Simulation summary

Compound & Space group & System & Functional & Remark & Result & measured \\
\hline
tetragonal Sr-Pd-Al compound SrPdAl6 & P4/mmm & - & r2SCAN & - & CIE 1976 lightness 79; CIE a* -2; CIE b* -3; C* value in CIELAB color space 4 & - \\
orthorhombic La-Ni compound La3Ni & Pnma & - & r2SCAN & - & hyperbolic window width 0.00 eV; average interband contribution to Im(ε) in the 800–2500 nm range 57 & - \\
monoclinic Zn2HfO4 (zinc hafnium oxide) & C2/m & - & r2SCAN & - & B 85 GPa & - \\
rhombohedral Zr3CrSe6 (zirconium chromium selenide) & R-3 & Zr-site Bi (BiZr) (site 2 of 2), sublattice concentration 1/9 & PBEsol+DMFT & - & maximum PM-phase persistent d-shell moment 4.540 μ_B; largest instantaneous d-shell magnetic moment 4.596 μ_B & - \\
O′-phosphoric anhydride & - & - & r2SCAN+rVV10 & - & calculated VBM–CBM gap 5.99 eV & P2O5 (amorphous): optical gap 8.6 eV (UV absorption edge) \\
rhombohedral La-Ni-Rh-Ga compound LaNiRhGa & R3m & - & r2SCAN & - & modulus of elasticity in shear 29.3 GPa; E-modulus 79.1 GPa; Poisson ratio (ν) 0.35; density 8.01 g/cm³; bulk modulus 86.0 GPa; A^U 1.0 & - \\
monoclinic PdAgO2 (palladium silver oxide) & C2/m & - & WC & doubtful: it includes the strain energy of another functional's geometry & heat of formation -0.36 eV per atom & - \\
MgRuNbO6 & P42nm & - & r2SCAN & - & 11 component of the elastic stiffness tensor in Voigt notation 238 GPa; 12 component of the elastic stiffness tensor in Voigt notation 170 GPa; 13 component of the elastic stiffness tensor in Voigt notation 125 GPa; 33 component of the elastic stiffness tensor in Voigt notation 393 GPa; 44 component of the elastic stiffness tensor in Voigt notation 83.3 GPa; 66 component of the elastic stiffness tensor in Voigt notation 188 GPa & - \\
orthorhombic CaGeN2 & Pna21 & - & r2SCAN & - & bulk modulus 80.4 GPa & - \\
Ca5Bi2O2 & P4/mmm & +3.6% biaxial strain in the (001) plane & GW (G₀W₀@HSE06) & - & calculated VBM–CBM gap 2.29 eV & - \\
InGaP2 with an amorphous TiN0.19O1.71 overlayer & - & - & r2SCAN with hybrid band edges & a learned potential made the glass; this method failed its lab check & conduction band offset (barrier for electrons) 0.315 eV; valence band offset (barrier for holes) 1.855 eV & - \\
rhombohedral Fe4CoGe2 (iron cobalt germanide) & R-3m & - & r2SCAN & - & Ge 4p orbital occupancy per atom 3.2; barycentre of the filled part of the Ge 4p band referenced to the Fermi energy -4.61 eV & - \\
cubic BaZn3Sn4O12 (barium zinc tin oxide) & Im-3 & O vacancy defect (VO) & r2SCAN with HSE06 band edges & further charges may be stable & PL FWHM (300 K, hole capture, initial charge 0) 0.57 eV & - \\
TiO2(100) (P42/mnm)/Mg2NF(001) (I41/amd) & - & - & r2SCAN+rVV10 & - & separation work 1.14 J/m^2; shortest nearest-neighbour distance across the interface 1.86 angstrom; interface dipole potential step ΔV 1.79 eV & - \\
orthorhombic PbS2 (lead disulfide) & Pnnm & - & PBEsol & without LO-TO splitting & highest-frequency Γ mode without LO–TO splitting 486 cm⁻¹ & - \\
trigonal KTlTeF6 & P-31c & - & r2SCAN & - & Te–F nearest-neighbor distance 2.08 angstrom; K–F nearest-neighbor distance 2.68 angstrom; Tl–F nearest-neighbor distance 2.80 angstrom & - \\